{"formula": "Cu6Sb2Sr", "sg": "P4/mmm, tetragonal", "xc": "r2SCAN meta-GGA", "bare plasma frequency ωpl [eV]": 4.84, "square root of the mean-square Fermi velocity [×10⁵ m/s]": 7.21, "ρ0 × λ [×10⁻¹⁶ Ω m²]": 16.5, "ħω_p,min [eV]": 3.89, "largest principal plasma frequency [eV]": 5.25, "ρλ product along the best axis [×10⁻¹⁶ Ω m²]": 14.3}
{"formula": "AuLa3Zn3", "sg": "Imm2, orthorhombic", "xc": "r2SCAN meta-GGA", "bare plasma frequency ωpl [eV]": 2.98, "square root of the mean-square Fermi velocity [×10⁵ m/s]": 3.02, "ρ0 × λ [×10⁻¹⁶ Ω m²]": 18.6, "ħω_p,min [eV]": 2.41, "largest principal plasma frequency [eV]": 3.35, "ρλ product along the best axis [×10⁻¹⁶ Ω m²]": 14.5}
{"formula": "CuPdTiZr", "sg": "P4mm, tetragonal", "xc": "r2SCAN meta-GGA", "bare plasma frequency ωpl [eV]": 4.20, "square root of the mean-square Fermi velocity [×10⁵ m/s]": 4.63, "ρ0 × λ [×10⁻¹⁶ Ω m²]": 13.3, "ħω_p,min [eV]": 4.15, "largest principal plasma frequency [eV]": 4.29, "ρλ product along the best axis [×10⁻¹⁶ Ω m²]": 12.5}
{"formula": "Co2Fe8Si", "sg": "C2/m, monoclinic", "xc": "r2SCAN meta-GGA", "bare plasma frequency ωpl [eV]": 4.64, "square root of the mean-square Fermi velocity [×10⁵ m/s]": 4.53, "ρ0 × λ [×10⁻¹⁶ Ω m²]": 12.7, "ħω_p,min [eV]": 4.55, "largest principal plasma frequency [eV]": 4.74, "ρλ product along the best axis [×10⁻¹⁶ Ω m²]": 11.8}
{"formula": "In4Mg15Sn", "sg": "P4/mmm, tetragonal", "xc": "r2SCAN meta-GGA", "bare plasma frequency ωpl [eV]": 6.75, "square root of the mean-square Fermi velocity [×10⁵ m/s]": 10.2, "ρ0 × λ [×10⁻¹⁶ Ω m²]": 11.5, "ħω_p,min [eV]": 6.22, "largest principal plasma frequency [eV]": 7.00, "ρλ product along the best axis [×10⁻¹⁶ Ω m²]": 10.8}
{"formula": "AuNb4Ta", "sg": "P2/m, monoclinic", "xc": "r2SCAN meta-GGA", "bare plasma frequency ωpl [eV]": 4.95, "square root of the mean-square Fermi velocity [×10⁵ m/s]": 4.11, "ρ0 × λ [×10⁻¹⁶ Ω m²]": 9.20, "ħω_p,min [eV]": 4.27, "largest principal plasma frequency [eV]": 5.78, "ρλ product along the best axis [×10⁻¹⁶ Ω m²]": 7.05}
{"formula": "Nb2MoRh9", "sg": "P4/mmm", "xc": "r2SCAN meta-GGA", "bare plasma frequency ωpl [eV]": 5.22, "square root of the mean-square Fermi velocity [×10⁵ m/s]": 5.24, "ρ0 × λ [×10⁻¹⁶ Ω m²]": 10.1, "ħω_p,min [eV]": 4.84, "largest principal plasma frequency [eV]": 5.41, "ρλ product along the best axis [×10⁻¹⁶ Ω m²]": 9.34}
{"formula": "EuMnOTe2", "sg": "C2/m, monoclinic", "xc": "r2SCAN meta-GGA", "bare plasma frequency ωpl [eV]": 1.74, "square root of the mean-square Fermi velocity [×10⁵ m/s]": 1.67, "ρ0 × λ [×10⁻¹⁶ Ω m²]": 36.8, "ħω_p,min [eV]": 1.34, "largest principal plasma frequency [eV]": 2.09, "ρλ product along the best axis [×10⁻¹⁶ Ω m²]": 29.6}
{"formula": "S2SnTi", "sg": "P63/mmc, hexagonal", "xc": "r2SCAN meta-GGA", "bare plasma frequency ωpl [eV]": 4.30, "square root of the mean-square Fermi velocity [×10⁵ m/s]": 6.88, "ρ0 × λ [×10⁻¹⁶ Ω m²]": 21.5, "ħω_p,min [eV]": 2.25, "largest principal plasma frequency [eV]": 5.02, "ρλ product along the best axis [×10⁻¹⁶ Ω m²]": 16.0}
{"formula": "AlPt3Rh", "sg": "Cmcm, orthorhombic", "xc": "r2SCAN meta-GGA", "bare plasma frequency ωpl [eV]": 3.98, "square root of the mean-square Fermi velocity [×10⁵ m/s]": 3.40, "ρ0 × λ [×10⁻¹⁶ Ω m²]": 11.8, "ħω_p,min [eV]": 2.20, "largest principal plasma frequency [eV]": 4.66, "ρλ product along the best axis [×10⁻¹⁶ Ω m²]": 8.54}
{"formula": "Y3CuGa12", "sg": "P4/mmm", "xc": "r2SCAN meta-GGA", "bare plasma frequency ωpl [eV]": 5.28, "square root of the mean-square Fermi velocity [×10⁵ m/s]": 8.05, "ρ0 × λ [×10⁻¹⁶ Ω m²]": 15.3, "ħω_p,min [eV]": 3.78, "largest principal plasma frequency [eV]": 5.88, "ρλ product along the best axis [×10⁻¹⁶ Ω m²]": 12.8}
{"formula": "SrCu2Ga2Al", "sg": "Cmcm", "xc": "r2SCAN meta-GGA", "bare plasma frequency ωpl [eV]": 3.21, "square root of the mean-square Fermi velocity [×10⁵ m/s]": 5.84, "ρ0 × λ [×10⁻¹⁶ Ω m²]": 30.5, "ħω_p,min [eV]": 2.44, "largest principal plasma frequency [eV]": 3.64, "ρλ product along the best axis [×10⁻¹⁶ Ω m²]": 24.6}
{"formula": "Ni5PtRh6", "sg": "Cmmm, orthorhombic", "xc": "r2SCAN meta-GGA", "bare plasma frequency ωpl [eV]": 5.72, "square root of the mean-square Fermi velocity [×10⁵ m/s]": 3.83, "ρ0 × λ [×10⁻¹⁶ Ω m²]": 6.54, "ħω_p,min [eV]": 5.57, "largest principal plasma frequency [eV]": 5.89, "ρλ product along the best axis [×10⁻¹⁶ Ω m²]": 6.29}
{"formula": "AuTi4N2S", "sg": "P-6m2", "xc": "r2SCAN meta-GGA", "bare plasma frequency ωpl [eV]": 3.73, "square root of the mean-square Fermi velocity [×10⁵ m/s]": 2.95, "ρ0 × λ [×10⁻¹⁶ Ω m²]": 12.0, "ħω_p,min [eV]": 2.54, "largest principal plasma frequency [eV]": 4.20, "ρλ product along the best axis [×10⁻¹⁶ Ω m²]": 9.73}
{"formula": "D022 CrNi3", "xc": "r2SCAN meta-GGA", "bare plasma frequency ωpl [eV]": 3.75, "square root of the mean-square Fermi velocity [×10⁵ m/s]": 2.44, "ρ0 × λ [×10⁻¹⁶ Ω m²]": 9.70, "ħω_p,min [eV]": 3.26, "largest principal plasma frequency [eV]": 3.97, "ρλ product along the best axis [×10⁻¹⁶ Ω m²]": 9.02}
{"formula": "MgRh5", "sg": "Cmmm, orthorhombic", "xc": "r2SCAN meta-GGA", "bare plasma frequency ωpl [eV]": 4.64, "square root of the mean-square Fermi velocity [×10⁵ m/s]": 3.02, "ρ0 × λ [×10⁻¹⁶ Ω m²]": 7.68, "ħω_p,min [eV]": 3.47, "largest principal plasma frequency [eV]": 5.31, "ρλ product along the best axis [×10⁻¹⁶ Ω m²]": 5.83}